compound & symmetry & case & theory & remark & result \\
\hline
hexagonal MgNH & P6/m & C substitutional on N, site 6k at 0.08 0.35 0.5 & r2SCAN with HSE06 band edges & - & number of unpaired electrons (q = +3) 0.00; number of unpaired electrons (q = +2) 1; number of unpaired electrons (q = 0) 1; number of unpaired electrons (q = -1) 0.00 \\
triclinic C10H10N2O & P-1 & - & r2SCAN+rVV10 shifted to the HSE06 gap & - & direct absorption onset at α = 1 μm⁻¹ 3.71 eV; calculated energy difference ΔE (absorption onset minus band gap) 0.02 eV; direct absorption onset at α = 10 μm⁻¹ 3.76 eV; linear absorption coefficient (direct transitions, 589 nm) 0.00 per μm; ideal solar cell efficiency η (thickness L = 0.5 μm, direct absorption) 0.5 % \\
monoclinic CeKCl5 & C2/c & - & r2SCAN+rVV10 shifted to the HSE06 gap & - & n_∞ 1.82; electronic contribution to the dielectric constant 3.33; n at 589 nm 1.91; birefringence Δn at long wavelengths 0.140; optical birefringence at 589 nm 0.178; reciprocal dispersive power 9.5 \\
Ta2GaC MAX phase & P63/mmc & at 300 K & r2SCAN meta-GGA & - & frequency below which phonons contribute 50% of κ_L 99 cm⁻¹; frequency below which phonons contribute 90% of κ_L 161 cm⁻¹ \\
cubic MnTl2F6 & Fm-3m & - & r2SCAN + SOC & - & orbital moment μ_L of Mn for spins parallel to the c axis -0.017 μ_B; Mn orbital moment for magnetization along the a axis -0.017 μ_B \\
hexagonal Co7Y2B3 & P6/mmm & - & r2SCAN meta-GGA & - & Y 4d electron count per atom (filled states) 2.2; occupied Y 4d band centre relative to E_F -2.85 eV; Co 3d electron count per atom (filled states) 7.8; occupied Co 3d band centre relative to E_F -2.42 eV; B 2p electron count per atom (filled states) 2.7; occupied B 2p band centre relative to E_F -4.03 eV \\
tetragonal Ni4MgSc5 & P4/mmm & - & r2SCAN meta-GGA & - & 400–700 nm absorption cross section per volume of a sphere in water in the small-particle limit 21 μm²/μm³; 700–1350 nm absorption cross section per volume of a sphere in water in the small-particle limit 9.6 μm²/μm³ \\
orthorhombic perovskite TmLaO3 & - & Zr substitutional on La, in the growth that favours it most & r2SCAN with HSE06 band edges & - & defect formation energy E^f for a mid-gap Fermi level 0.40 eV \\
orthorhombic DyAsS & Pnma & - & r2SCAN meta-GGA & - & mean Bader charge on dysprosium atoms 1.87 e; mean Bader charge on arsenic atoms -0.54 e; mean Bader charge on sulfur atoms -1.32 e \\
trigonal Ga2AgRbBr8 & P-3 & - & r2SCAN+rVV10 & - & electron effective mass m* 0.38 m_e \\
Ni3CoSe6 & R3 & - & HSE06 hybrid DFT & - & calculated energy gap 0.00 eV \\
Ag2GeTeS2 & Imm2 & - & r2SCAN+rVV10 & - & electron effective mass m_n* (density of states) 0.13 m_e; effective density of states in the conduction band at 300 K 1.2e+18 per cm³; gap to the next-higher conduction band 1.50 eV; m_h* 0.39 m_e; hole density-of-states effective mass 0.85 m_e; N_v at 300 K 2e+19 per cm³ \\
orthorhombic SnInCo & Fddd & XPS In 3d signal, reference: indium, in space group 139 & r2SCAN meta-GGA & - & core-electron binding energy (CEBE) measured from the Fermi level 443.82 eV; core-level shift -0.08 eV; initial-state BE shift -0.12 eV; core-hole screening contribution to the binding energy shift 0.04 eV \\
orthorhombic SnPd4 & Fdd2 & - & r2SCAN meta-GGA & - & plasma energy 4.63 eV; rms band velocity at the Fermi level 5.40 ×10⁵ m/s; bulk resistivity × electron mean free path 12.8 ×10⁻¹⁶ Ω m²; minimum plasma frequency 4.49 eV; maximum plasma frequency 4.80 eV; resistivity scaling figure of merit ρλ for the best axis 12.3 ×10⁻¹⁶ Ω m² \\
glassy As0.22Se0.78 & - & - & r2SCAN+rVV10 & a learned potential made the glass & harmonic phonon specific heat at 100 K 0.228 kJ/(kg K); harmonic phonon specific heat at 150 K 0.268 kJ/(kg K); harmonic phonon specific heat at 200 K 0.288 kJ/(kg K); harmonic phonon specific heat at 250 K 0.298 kJ/(kg K); harmonic phonon specific heat at 300 K 0.304 kJ/(kg K); harmonic phonon specific heat at 400 K 0.311 kJ/(kg K) \\
In2Te & R-3m & - & r2SCAN+rVV10 & - & modulus of rigidity (G) 16 GPa; elastic modulus (E) 41 GPa \\
film of Ba3P4(100) [Fdd2] on Sc2O2S(0001) [P6_3/mmc] & - & - & r2SCAN+rVV10 & - & d_min (film–substrate) 2.40 Å \\
monoclinic Bi2SnIn2 & C2/m & - & DFT (PBEsol) & - & cell volume per atom 28.3 Å³ per atom \\
Li2ThGeSe4 & P2/m & - & r2SCAN shifted to the HSE06 gap & - & n_∞ 2.87; electronic contribution to the dielectric constant 8.25; n at 589 nm 3.24; birefringence Δn at long wavelengths 0.250; optical birefringence at 589 nm 0.379; direct absorption onset at α = 1 μm⁻¹ 2.44 eV \\
Tl(0001)/Nb-terminated Nb2AlC(0001) interface & - & - & r2SCAN+rVV10 & - & work of separation 2.44 J m⁻²; min(W_sep, 2γ_metal) 0.94 J m⁻²; θ_c 0 °; interface spacing 2.51 Å \\
trigonal Al4CuCo & P3m1 & - & PBEsol+DMFT & - & largest lasting magnetic moment of any d shell in the paramagnetic regime 0.343 μ_B; instantaneous d-shell moment (maximum over sites) 1.377 μ_B \\
ThReI & R-3m & - & r2SCAN+rVV10 & - & cell volume per atom 31.0 Å³ per atom \\
chalcopyrite MgSiP2 & - & +1.5% shear strain between [100] and [001] & DFT (PBEsol) & doubtful & static dielectric constant ε_0 11.4 \\
orthorhombic MgBa3GeN4 & Pnna & at 600 K & r2SCAN meta-GGA & - & lattice thermal conductivity along the a axis within a single 100 nm grain 1.0 W m-1 K-1; b-axis lattice thermal conductivity of a single 100 nm grain 1.6 W m-1 K-1; lattice thermal conductivity κ_L of an individual 100 nm crystallite along the c axis 0.90 W m-1 K-1 \\
orthorhombic Pt3Ge2 & Cmcm & - & r2SCAN meta-GGA & - & dω/dP of the highest-frequency phonon 2.2 cm-1/GPa; mode Grüneisen parameter of the highest-frequency phonon 1.71; minimum phonon Gruneisen parameter with a low-frequency cutoff of 50 cm-1 1.6; K 181 GPa \\
Mg3ZnAl3 & P63/m & (0001) surface, 11.7 Å film & HSE06 hybrid DFT & - & calculated energy gap 0.00 eV \\
tetragonal LiSi2B & P4_2/nmc & at 600 K & r2SCAN meta-GGA & - & lattice thermal conductivity κ_L 6.5 W m-1 K-1; lattice contribution to thermal conductivity in the isotopically pure limit 6.6 W m-1 K-1; phonon thermal conductivity κ_ph in grains of size 100 nm 5.0 W m-1 K-1; thermal diffusivity due to phonons 2.2 mm²/s; isochoric heat capacity per unit volume 2.96 MJ/(m³ K); specific-heat-weighted anharmonic phonon linewidth in percent of frequency 2.3 \\
cubic Fe13Ge3 & Pm-3m & +0.75% uniaxial strain along [110] & HSE06 hybrid DFT & - & net magnetization 2.29 μB/atom \\
tetragonal Au3MgBa2Ge4 & P-4m2 & - & r2SCAN meta-GGA & - & mean Bader charge on barium atoms 1.29 e; mean Bader charge on magnesium atoms 1.52 e; mean Bader charge on gold atoms -0.91 e; mean Bader charge on germanium atoms -0.34 e \\
orthorhombic Ir2NiSc3 & Cmmm & - & r2SCAN meta-GGA & - & wavelength of the dip in reflectivity 420 nm; dip reflectance 31 % \\
cubic GaNi4Sc & F-43m & - & r2SCAN meta-GGA & - & modulus of rigidity (G) 61.9 GPa; elastic modulus (E) 166 GPa; Poisson's coefficient ν 0.34; ρ 7.71 g/cm^3; inverse volume compressibility 171 GPa; universal anisotropic index 0.27 \\
tetragonal Tl10ZnK8 & P4/nnc & - & r2SCAN meta-GGA & - & Tl 6p electron count per atom (filled states) 2.1; occupied Tl 6p band centre relative to the VBM -1.53 eV \\